At the r2SCAN+U level, FeCrTi2Si2O10 in C2 shows a unit cell volume (Z = 4) of 724.5 Å³.
At the DFT-r2SCAN level, TiNb4Sn2Si in I4/mcm shows a unit cell volume of 572.2 Å³, a number of atoms in the cell of 32 and a volume per atom of 17.88 Å³.
According to PET-OMat-S (machine-learned potential), HfAlC2 in No. 123 has a unit cell volume (Z = 1) of 45.83 Å³.
According to PET-OMat-S (machine-learned potential), cubic perovskite CaNbO3 in Pm-3m has a unit cell volume (5 atoms) of 66.43 Å³.
At the DFT-r2SCAN level, Zn3(IO6)(IO3) in No. 146 shows a unit cell volume (hexagonal axes, Z = 6) of 1061 Å³.
According to DFT-r2SCAN, La2Au6Ga in No. 164 has a unit cell volume of 195.2 Å³, a number of formula units Z of 1 and a volume per atom of 21.69 Å³.
At the DFT-r2SCAN level, La2Co2O3Se2 in I4/mmm shows a unit cell volume (Z = 2) of 304.6 Å³ and a volume per atom of 16.92 Å³.
At the DFT-r2SCAN level, SrO2 (strontium dioxide) in No. 1 shows a unit cell volume (Z = 3) of 136.3 Å³ and a volume per atom of 15.14 Å³.
At the optPBE-vdW level, Zr2ZnAl in No. 123 shows a unit cell volume (4 atoms) of 76.29 Å³.
According to PET-OMAD-S (machine-learned potential), SrAuIn in No. 2 has a unit cell volume (6 atoms) of 155.4 Å³.
According to SevenNet-l3i5 (machine-learned potential), TaNbCr2Al2C2 in No. 156 has a unit cell volume of 105.4 Å³ and a number of formula units Z of 1.
At the DFT-r2SCAN level, Gd8Sn3O8 in No. 12 shows a unit cell volume of 749.7 Å³, a number of atoms in the cell of 38 and a volume per atom of 19.73 Å³.
According to MACE-MPA-0 (machine-learned potential), Ga3BAs4 in No. 215 has a unit cell volume of 168.9 Å³, a number of formula units Z of 1 and a volume per atom of 21.11 Å³.
According to DFT-PBE, B1 lanthanum monotelluride has a unit cell volume (Z = 4) of 272.6 Å³.
At the DFT-HSE06 level, CaAgAsS4 in No. 5 shows a unit cell volume of 1124 Å³ and a number of formula units Z of 6.
According to DFT (LDA), Sc2IrCo in No. 225 has a unit cell volume (16 atoms) of 239.9 Å³ and a volume per atom of 15.00 Å³.
At the PET-OMat (a learned potential that was trained on PBE), at its own relaxed structure and not DFT's level, CrB-type ScSi in Cmcm shows a unit cell volume of 145.4 Å³ and a number of atoms in the cell of 8.
According to DFT-r2SCAN, CsRb3Ir4Ta4O24 in C2 has a unit cell volume of 1099 Å³ and a number of atoms in the cell of 72.
At the DFT-PBEsol level, TaCu2 in Immm shows a unit cell volume of 81.32 Å³ and a number of atoms in the cell of 6.
At the MACE-MPA-0 (machine-learned potential) level, WRu2Pt in No. 63 shows a unit cell volume of 235.3 Å³, a number of atoms in the cell of 16 and a volume per atom of 14.71 Å³.
According to mBEEF, Zr2RuIn in P4/mmm has a unit cell volume of 78.69 Å³ and a number of formula units Z of 1.
According to PBE+D3(BJ), rock-salt SnSb in Fm-3m has a unit cell volume (8 atoms) of 225.3 Å³.
At the r2SCAN+D4 level, BiAlTeO6 in No. 149 shows a unit cell volume (9 atoms) of 111.1 Å³.
According to DFT-HSE06, La2ScAlO6 in No. 148 has a unit cell volume (hexagonal axes) of 360.4 Å³ and a number of atoms in the cell of 30.